DFT results

Calculations on trigonal Mn<sub>2</sub>CaTe<sub>3</sub> (space group P-3m1) with HSE06 hybrid DFT (remark: not the ground state) yield a total spin moment per formula unit of 10.00 μB.
Calculations on triclinic MnCd<sub>16</sub>Si<sub>15</sub>N<sub>32</sub> (space group P1) with r2SCAN meta-GGA (remark: the magnetic order is undecided) yield a magnetic moment per formula unit of 3.00 μB.
Calculations on triclinic SrCuZnP<sub>2</sub>O<sub>8</sub> (space group P-1) with r2SCAN meta-GGA yield a net magnetic moment of 0.00 μB/formula unit.
Calculations on Li2Mn2OS2 (space group Cmce) with r2SCAN meta-GGA yield a net moment of 0.00 μB/formula unit.
Calculations on orthorhombic antimony selenoiodide (space group Pnma) with PBE+D3 yield a magnetic moment of 0.00 μB per formula unit.
Calculations on cubic Mg<sub>3</sub>NF<sub>3</sub> (space group Pm-3m) with r2SCAN+rVV10 yield a magnetic moment of 0.00 μB/formula unit.
With DFT (PBEsol), we obtain for tetragonal TcSc<sub>2</sub>Li (space group P4/mmm) a net moment of 0.00 μB/formula unit.
With r2SCAN+rVV10, we obtain for tetragonal Pa<sub>2</sub>ThTe<sub>2</sub> (space group I4/mmm) (remark: the magnetic order is undecided) a magnetic moment of 0.00 μB per formula unit.